First-principles data

At the DFT (r2SCAN) level, the (0001) surface of Gd6BiO12 in R-3 (ending in 3 O over 3 O and 3 Gd) shows a tensile surface stress averaged over directions of 1.9 N/m.

According to DFT (r2SCAN), a (1 0 0)-oriented Pd2In surface in Pnma (outermost layer Pd, subsurface Pd and In) has a tensile surface stress averaged over directions of 0.5 N/m.